Simulation summary

Ti4C3Bi (space group R-3m) by MACE-MPA-0 (machine-learned potential) → unit cell volume (hexagonal axes, Z = 3) 314.3 Å³, volume per atom 13.10 Å³
Cr₈TiSn₇As₈O₄₈ (space group #5) by r2SCAN+U → cell volume V 1480 Å³, number of formula units Z 2
ZrTaGe2 (space group R-3m) by GGA-PBEsol → unit cell volume (hexagonal axes, Z = 3) 223.1 Å³
Hf2Pt2SnGe (space group Pm) by r²SCAN → unit cell volume (24 atoms) 487.0 Å³, volume per atom 20.29 Å³
SnPbF2Br2 (space group Pm) by LDA → unit cell volume 146.3 Å³, number of formula units Z 1
MnSbO₂(PO₄) (space group #60) by r2SCAN+U → unit cell volume 386.6 Å³, number of atoms in the cell 36, volume per atom 10.74 Å³
CuP₂ (space group #14) by r²SCAN → unit-cell volume 191.5 Å³, number of atoms in the cell 12
Sr₂PtI₂ (space group #164) by rev-vdW-DF2 → cell volume V (5 atoms) 187.1 Å³, volume per atom 37.42 Å³
LaAlTaNbO₈ (space group #3) by r²SCAN → unit-cell volume 145.3 Å³, number of atoms in the cell 12
Ge₃SeTe₂ (space group #71) by PET-OMAD-S (machine-learned potential) → unit cell volume 291.8 Å³, number of atoms in the cell 12
LaThCo₄ (space group #47) by r²SCAN → unit cell volume (6 atoms) 115.2 Å³, volume per atom 19.20 Å³
IrAsTe (space group #31) by r²SCAN → unit cell volume 123.9 Å³, number of atoms in the cell 6, volume per atom 20.66 Å³